Simulation summary

| Formula | Symmetry | System | lab value | Functional | Remark | Result |
|---|---|---|---|---|---|---|
| ZrSnSe3S | Pmn21 | - | - | r²SCAN+rVV10 | - | shortest Zr–S distance 2.50 angstrom; shortest Sn–Se distance 2.65 angstrom |
| ErSi on 3C-SiC(001) | - | - | - | r²SCAN with HSE06 band edges | this method failed its lab check; 4f levels left out | barrier height Φ<sub>Bn</sub> 0.60 eV; barrier height Φ<sub>Bp</sub> 1.62 eV |
| B2 IrAl | - | -1.5% axial strain in the [001] direction | - | PET-OMat-S (machine-learned potential) | - | volume 14 Å^3/atom |
| GdI | R-3m | - | - | r²SCAN+rVV10 | - | Gd-projected spin moment magnitude from a calculation with spin-orbit coupling 7.36 μB; net spin magnetic moment including spin–orbit interaction 7.93 μB per formula unit |
| orthorhombic CaMgNi<sub>2</sub>In<sub>4</sub> | #38 | - | - | r2SCAN | - | 44 component of the elastic stiffness tensor in Voigt notation 30.0 GPa; 55 component of the elastic stiffness tensor in Voigt notation 35.7 GPa; 66 component of the elastic stiffness tensor in Voigt notation 54.5 GPa |
| zinc-blende AlP | - | temperature: 300 | thermal conductivity = 92 W/(m K) (cubic) | r²SCAN+rVV10 | - | r2SCAN BTE lattice thermal conductivity along c at room temperature 105.71 W/mK |
| YPd2F8 | C2/m | - | - | r2SCAN | has imaginary modes; without LO-TO splitting | highest optical phonon frequency at Γ 593 1/cm |
| cubic MgNi<sub>4</sub>Rh | #216 | - | - | r²SCAN + SOC | - | orbital contribution to the Ni magnetic moment with spins oriented along the a axis 0.039 μB; orbital contribution to the Rh magnetic moment with spins oriented along the a axis 0.088 μB |